Computed values

compound & space group & theory & result \\
\hline
barium calcium tin phosphide BaCaSnP$_2$ & Cmc2$_1$ & r²SCAN & conventional cell volume 571.0 Å³; number of atoms in the cell 20 \\
Cd2Hg2SeTe3 & Cm & PET-OMat-S (machine-learned potential) & unit cell volume 1122 Å³; number of formula units Z 4 \\
sodium lithium tantalum sulfide NaLiTa$_2$S$_6$ & R3 & MACE-MPA-0 (machine-learned potential) & unit-cell volume (hexagonal axes) 628.7 Å³; number of atoms in the cell 30 \\
Al$_5$P$_3$O$_3$ & Pmm2 & DFT-LDA & unit cell volume 193.0 Å³; number of atoms in the cell 11; volume per atom 17.55 Å³ \\
dhcp FeH & P6$_3$/mmc & MACE-MPA-0 (machine-learned potential) & conventional cell volume (Z = 4) 52.76 Å³; volume per atom 6.595 Å³ \\
PdBr2 & C2/m & r2SCAN+rVV10 & unit cell volume 160.6 Å³; number of formula units Z 2 \\
vanadium tantalum molybdenum carbide V$_3$Ta$_2$MoC$_6$ & P4mm & GGA-PBEsol & unit cell volume 118.3 Å³; number of formula units Z 1 \\
potassium silver oxide K$_3$AgO$_2$ & Ibam & HSE & unit cell volume (24 atoms) 500.3 Å³ \\
InGaB$_2$N$_4$ & Amm2 & DFT-LDA & cell volume V (16 atoms) 145.1 Å³ \\
intermetallic Fe$_3$Co$_3$Ni$_4$ & P3m1 & GGA-PBEsol & conventional cell volume 105.8 Å³; number of formula units Z 1; volume per atom 10.58 Å³ \\
YTlSeTe & P$\bar{6}$m2 & PET-OMat-S (machine-learned potential) & unit cell volume (Z = 2) 258.3 Å³ \\
Fr$_2$NbSCl$_5$ & I4mm & r2SCAN+rVV10 & unit-cell volume (18 atoms) 558.7 Å³ \\
MnTaNb & P3m1 & MS1 & cell volume (3 atoms) 46.15 Å³ \\
lanthanum gallium nickel oxide La$_2$GaNiO$_6$ & R$\bar{3}$ & GGA-PBEsol & volume of the conventional unit cell (hexagonal axes, Z = 3) 341.3 Å³; volume per atom 11.38 Å³ \\
Cs$_3$LiBS$_4$ & P$\bar{1}$ & GGA-PBE & volume of the conventional unit cell 607.3 Å³; number of formula units Z 2 \\
Cr$_{11}$O$_{15}$Cl$_3$ & R$\bar{3}$ & r2SCAN+U+rVV10 & cell volume V (hexagonal axes, 174 atoms) 1893 Å³ \\
intermetallic CoPt$_8$ & I4/mmm & PET-OMat-S (machine-learned potential) & conventional cell volume (18 atoms) 273.5 Å³ \\
strontium ruthenium hydride Sr$_2$RuH$_6$ & Fm$\bar{3}$m & DFT-LDA & cell volume V (Z = 4) 411.8 Å³ \\
GaAl2PAs2 & P3m1 & SevenNet-0+D3(BJ) (machine-learned potential) & unit-cell volume (6 atoms) 131.3 Å³ \\
Na3Cu3As2Se2S6 & P1 & GGA-PBEsol & volume of the unit cell 349.3 Å³; number of atoms in the cell 16 \\
K$_2$NaTlZn$_6$O$_8$ & P2$_1$ & r²SCAN & unit cell volume (Z = 2) 526.0 Å³ \\
intermetallic Mg$_4$NiCu$_3$ & P4/mmm & r²SCAN & volume of the unit cell (8 atoms) 118.3 Å³; volume per atom 14.79 Å³ \\
gallium nitride Ga$_2$N & P6$_3$mc & DFT-LDA & unit-cell volume (Z = 2) 72.06 Å³ \\
C6H14N4O4S2 & P-1 & r2SCAN+D3(BJ) & cell volume V 300.6 Å³; number of formula units Z 1; volume per atom 10.02 Å³ \\